Computed values

La<sub>3</sub>TlZn<sub>2</sub> (No. 164) was studied in PET-OMat-S (machine-learned potential) (remark: doubtful: the cell and its end members may not have kept one structure), where its mixing energy relative to LaTl and LaZn in the Pm-3m structure equals 21.92 meV atom⁻¹.
Zn2BiSbN4 (Pmn21) was studied in MACE-MPA-0+D3(BJ) (machine-learned potential), where its bulk modulus B equals 127 GPa.
Within r2SCAN with HSE06 band edges, a Zr atom occupying an Y lattice site (Zr<sub>Y</sub>) in Y<sub>3</sub>CuGeSe<sub>7</sub> (No. 173) is found to have a spectral width of the emission at T = 300 K (h⁺ capture, initial q = 0) of 0.27 eV.
K3Ag3HgBr8 (R-3m) was studied in r2SCAN+rVV10, where its potassium electric field gradient (V<sub>zz</sub>) equals -1.19 ×10²¹ V/m², its asymmetry parameter of the electric field gradient at K equals 0.29, its magnitude of e²qQ/h at the K site equals 1.74 MHz, its highest-frequency K NQR line equals 0.882 MHz and its silver electric field gradient (V<sub>zz</sub>) equals 1.41 ×10²¹ V/m².
Within r2SCAN+rVV10, Na<sub>2</sub>CuP (No. 63) is found to have a formation energy per atom of -0.45 eV atom⁻¹.
HfAuIn<sub>2</sub> (No. 123) was studied in r²SCAN, where its nearest-neighbour Au–In distance equals 3.05 angstrom and its nearest-neighbour Hf–In distance equals 3.05 angstrom.
Ba<sub>6</sub>Gd<sub>2</sub>W<sub>3</sub>O<sub>18</sub> (No. 166) was studied in r²SCAN, where its gadolinium electric field gradient (V<sub>zz</sub>) equals 1.33 ×10²¹ V/m², its asymmetry parameter of the electric field gradient at Gd equals 0.00, its magnitude of e²qQ/h at the Gd site equals 40.9 MHz and its highest-frequency Gd NQR line equals 20.5 MHz.
Within r2SCAN+rVV10, melt-quenched amorphous SiN:H (55 at.% Si, 16 at.% N and 29 at.% H, ρ = 1.936 g/cm³) (remark: a learned potential made the glass) is found to have an E-modulus of 66.204 GPa, an average nearest-neighbor bond length of 2.132 angstrom, an energy of formation ΔE<sub>f</sub> of -0.152 eV atom⁻¹ and a pressure P of -0.744 GPa.
Within LDA, Ta<sub>3</sub>Ni (No. 223) (at the lattice parameters of V<sub>3</sub>Ni) is found to have an average DOS within approximately ±0.2 eV of the Fermi level of 0.739 states/eV per atom and a maximum atom-resolved spin moment of 0.000 Bohr magnetons.
Within r²SCAN, a (1 0 0)-oriented surface of Cd<sub>2</sub>ZnSeTe<sub>2</sub> (No. 119) (8.8 Å slab) is found to have a surface electron affinity (EA) of 3.80 eV.
Within r²SCAN, ScPdGe (No. 187) is found to have an average interband ε₂ between 800 and 2500 nm of 16.
Within r2SCAN+rVV10, SrCaMgAsP (No. 36) (at a temperature of 300 K) is found to have a lattice thermal conductivity κ<sub>L</sub> in the a direction of 4.6 W/m-K, a κ<sub>ph</sub> ∥ b of 2.7 W/m-K and a κ<sub>ph</sub> ∥ c of 2.9 W/m-K.
Na<sub>3</sub>Ce<sub>2</sub>TiSe<sub>6</sub> (No. 12) was studied in r2SCAN+rVV10, where its saturation magnetization equals 0.11 T.
A (11-20)-oriented surface of Co<sub>2</sub>GeO<sub>4</sub> (No. 166) (top layer half a plane of CoO<sub>2</sub>, then CoGeO<sub>2</sub>) was studied in r2SCAN+U, where its surface energy equals 1.56 J/m².
Mn<sub>2</sub>FeCr<sub>3</sub>O<sub>8</sub> (No. 166) (at a temperature of 300 K) was studied in r2SCAN+U, where its heat-carrier mean free path (median) equals 150 nm, its median phonon group velocity (heat-carrying modes) equals 3.6 km s⁻¹ and its median heat-carrier lifetime equals 38 ps.
Within r²SCAN, Ta<sub>2</sub>NiB<sub>3</sub> (No. 69) is found to have a minimum B–B interatomic distance of 1.78 angstrom, a nearest-neighbour Ni–B distance of 1.97 angstrom, a nearest-neighbour Ta–B distance of 2.40 angstrom and a nearest-neighbour Ta–Ni distance of 2.51 angstrom.